First-principles data

PBEsol+DMFT predicts that Ni3Cu3Ga2 (Pmmm, no. 47) has an electronic heat capacity coefficient γ of 7.720 mJ/(mol K²).

r2SCAN, harmonic, at constant volume predicts that PdSn2 (Fm-3m, no. 225) has a harmonic heat capacity at 298 K by r2SCAN of 72.9 J/(mol K).

r2SCAN meta-GGA gives LaTa2Al4 (I4/mmm, no. 139) an energy above hull of 75 meV/atom, a cohesive energy of 5.23 eV/atom, a states at Fermi level of 0.62 per eV per atom, an unenhanced Sommerfeld coefficient of 10.22 mJ/(mol K²), a density of 7.49 g/cm³ and a formation energy with spin-orbit coupling of -0.348 eV/atom.

PBEsol+DMFT predicts that RuCoNi2 (P-6m2) has an electronic heat capacity coefficient γ of 42.04 mJ/(mol K²).

r2SCAN meta-GGA predicts that Mo3RuBe8 (P3m1, no. 156) has an energy above hull of 5 meV/atom, a cohesive energy of 4.82 eV/atom, a states at Fermi level of 0.30 per eV per atom, an unenhanced Sommerfeld coefficient of 8.5 mJ/(mol K²) and a density of 6.33 g/cm³.

r2SCAN meta-GGA gives Cr4GeSe8 (F-43m, no. 216) a vibrational entropy (50 K) of 42 J/(mol K), a vibrational entropy (100 K) of 139 J/(mol K), a vibrational entropy (200 K) of 309 J/(mol K), a vibrational entropy (298 K) of 426 J/(mol K), a vibrational entropy (600 K) of 645 J/(mol K) and a vibrational entropy (1000 K) of 809 J/(mol K).

r2SCAN meta-GGA predicts that SrCa4P8 (C2/m) has a vibrational entropy (50 K) of 23 J/(mol K), a vibrational entropy (100 K) of 95 J/(mol K), a vibrational entropy (200 K) of 240 J/(mol K), a vibrational entropy (298 K) of 350 J/(mol K), a vibrational entropy (600 K) of 563 J/(mol K) and a vibrational entropy (1000 K) of 725 J/(mol K).

r2SCAN meta-GGA gives Ca5Sn4 (C2/m, no. 12) an energy above hull of 23 meV/atom, a cohesive energy of 3.34 eV/atom, a states at Fermi level of 0.34 per eV per atom, an unenhanced Sommerfeld coefficient of 7.11 mJ/(mol K²), a density of 4.03 g/cm³ and a formation energy with spin-orbit coupling of -0.734 eV/atom.

r2SCAN meta-GGA predicts that NbCoPt2 (Pmmn, no. 59) has an energy above hull of 0.0 meV/atom, a cohesive energy of 6.23 eV/atom, a states at Fermi level of 0.44 per eV per atom, an unenhanced Sommerfeld coefficient of 4.12 mJ/(mol K²), a density of 15.29 g/cm³ and a formation energy with spin-orbit coupling of -0.588 eV/atom.

r2SCAN meta-GGA predicts that Sr3Mo2N6 (Imm2, no. 44) has an isochoric heat capacity (50 K) of 46 J/(mol K), an isochoric heat capacity (100 K) of 107 J/(mol K), an isochoric heat capacity (200 K) of 176 J/(mol K), an isochoric heat capacity (298 K) of 213 J/(mol K), an isochoric heat capacity (600 K) of 254 J/(mol K) and an isochoric heat capacity (1000 K) of 266 J/(mol K).

r2SCAN+rVV10 predicts that Au3ZrTe4 (P-43m, no. 215) has an energy above hull of 52 meV/atom, a cohesive energy of 3.81 eV/atom, a states at Fermi level of 0.49 per eV per atom, an unenhanced Sommerfeld coefficient of 9.28 mJ/(mol K²), a density of 8.44 g/cm³ and a formation energy with spin-orbit coupling of -0.388 eV/atom.

PBEsol+DMFT predicts that C4H12Br4CuN2 (C2/c, no. 15) (pressure: 3 GPa) has an electronic heat capacity coefficient γ of 34.45 mJ/(mol K²).

r2SCAN meta-GGA predicts that La2NiIr3Si4 (P-4m2) has an energy above hull of 53 meV/atom, a cohesive energy of 6.24 eV/atom, a states at Fermi level of 0.59 per eV per atom, an unenhanced Sommerfeld coefficient of 13.9 mJ/(mol K²), a density of 9.78 g/cm³ and a formation energy with spin-orbit coupling of -0.984 eV/atom.

r2SCAN meta-GGA gives Ba2AgAu3 (Fmmm, no. 69) an energy above hull of 0.0 meV/atom, a cohesive energy of 3.57 eV/atom, a states at Fermi level of 0.31 per eV per atom, an unenhanced Sommerfeld coefficient of 4.32 mJ/(mol K²), a density of 9.42 g/cm³ and a formation energy with spin-orbit coupling of -0.689 eV/atom.

r2SCAN, quasi-harmonic to first order, at constant pressure, with the electrons' part, if any predicts that KErO2 (R-3m, no. 166) has a heat capacity at constant pressure at 300 K by r2SCAN of 87.2 J/(mol K).

r2SCAN meta-GGA gives Ra5CmO6 (C2/m) an energy above hull of 48 meV/atom, a cohesive energy of 4.93 eV/atom, a states at Fermi level of 0.19 per eV per atom, an unenhanced Sommerfeld coefficient of 0.55 ×10⁻⁴ k_B/K per atom, a density of 9.38 g/cm³ and a net moment of 0.00 μB per formula unit.

r2SCAN meta-GGA predicts that Co5Si (Cmmm, no. 65) has an energy above hull of 74 meV/atom, a cohesive energy of 4.80 eV/atom, a states at Fermi level of 0.60 per eV per atom, an unenhanced Sommerfeld coefficient of 8.52 mJ/(mol K²) and a density of 8.23 g/cm³.

r2SCAN meta-GGA gives Zr3Ni2AuZn3 (P-62m, no. 189) an energy above hull of 0.0 meV/atom, a cohesive energy of 4.28 eV/atom, a states at Fermi level of 0.57 per eV per atom, an unenhanced Sommerfeld coefficient of 12.15 mJ/(mol K²), a density of 8.85 g/cm³ and a formation energy with spin-orbit coupling of -0.488 eV/atom.

r2SCAN+rVV10 predicts that amorphous Al87Ti13 oxide (remark: a learned potential made the glass) has a vibrational entropy at 300 K of 1.62 k_B per atom and a zero-point energy of 89.2 meV/atom.

r2SCAN meta-GGA gives LaRhZn11 (C2/m, no. 12) an energy above hull of 43 meV/atom, a cohesive energy of 2.25 eV/atom, a states at Fermi level of 0.31 per eV per atom, an unenhanced Sommerfeld coefficient of 9.5 mJ/(mol K²) and a density of 7.80 g/cm³.

PET-OMAD-S (machine-learned potential) gives PtBiS (P2_13, no. 198) a lowest optical phonon at the zone centre (negative if imaginary) of 54.58 cm⁻¹, a mean linear thermal expansion coefficient at 300 K of 8.990 10⁻⁶/K, a mean Grüneisen parameter at 300 K of 1.552, a heat capacity at constant pressure at 300 K of 72.06 J/(mol K) and an entropy at 298.15 K of 114.51 J/(mol K).

r2SCAN meta-GGA gives YSc2AlN (P4/mmm, no. 123) an energy above hull of 31 meV/atom, a cohesive energy of 5.23 eV/atom, a states at Fermi level of 0.47 per eV per atom, an unenhanced Sommerfeld coefficient of 5.50 mJ/(mol K²) and a density of 3.92 g/cm³.

PBEsol+DMFT predicts that TaCo5Cu2 (I4/mmm, no. 139) has an electronic heat capacity coefficient γ of 89.44 mJ/(mol K²).

r2SCAN meta-GGA predicts that Sc6GaSn2 (P-62m, no. 189) has an energy above hull of 0.0 meV/atom, a cohesive energy of 4.36 eV/atom, a states at Fermi level of 0.46 per eV per atom, an unenhanced Sommerfeld coefficient of 9.81 mJ/(mol K²), a density of 4.62 g/cm³ and a formation energy with spin-orbit coupling of -0.635 eV/atom.